Simulation summary

Q: What does r2SCAN give for orthorhombic scandium aluminum oxide Sc3AlO6 (Cmc21, No. 36)?
A: The hole Fröhlich coupling constant is 4.60, the binding energy of the hole polaron is 393 meV and the averaged LO-phonon energy E_LO is 80 meV.

Task: estimate the r²SCAN+rVV10 and r²SCAN result for cubic lead selenide PbSe2 (Pa-3, No. 205).
Answer: hole Fröhlich coupling constant 0.689, binding energy of the hole polaron 11 meV, m* (hole polaron) 0.26 mₑ and averaged LO-phonon energy E_LO 15 meV

Task: estimate the r2SCAN result for NZP-type SrZr4P6O24.
Answer: hole Fröhlich coupling constant 16.3 and averaged LO-phonon energy E_LO 61 meV

Task: estimate the r²SCAN+rVV10 and r²SCAN result for trigonal GaGeAsS (P3m1, No. 156).
Answer: hole Fröhlich coupling constant 0.308, binding energy of the hole polaron 12 meV, m* (hole polaron) 0.43 mₑ and averaged LO-phonon energy E_LO 38 meV

Task: estimate the r²SCAN+rVV10 and r²SCAN result for Sr2Mg2Sb3 (C2/m).
Answer: hole Fröhlich coupling constant 0.804, binding energy of the hole polaron 17 meV, m* (hole polaron) 0.56 mₑ and averaged LO-phonon energy E_LO 21 meV